* SnZn5Zr6 (space group Immm): r²SCAN g(EF) 0.71 per eV per atom
* AlBaGaZn2 (space group I4mm): r²SCAN g(EF) 0.43 per eV per atom
* Nb3Sb2Ta3 (space group Pmm2): r²SCAN g(EF) 0.31 per eV per atom
* ZrCo4Al (space group F-43m): r²SCAN g(EF) 1.18 per eV per atom
* Ba3Ga2Sr (space group Pmc21): r²SCAN g(EF) 0.97 per eV per atom
* Y3Ga4Si2 (space group C2/m): r²SCAN g(EF) 0.24 per eV per atom
* Al3NiSc2 (space group P63/mmc): r²SCAN g(EF) 0.67 per eV per atom
* AgCa4Ni (space group C2/c): r²SCAN g(EF) 0.57 per eV per atom
* MnPt2Sn4 (space group R-3m): r²SCAN g(EF) 0.23 per eV per atom
* Th5AsS4 (space group Immm): r²SCAN g(EF) 0.62 per eV per atom
* Au5BrRb8 (space group I-4): r²SCAN g(EF) 0.67 per eV per atom
* Ag7Ba3Mg2 (space group R-3m): r²SCAN g(EF) 0.40 per eV per atom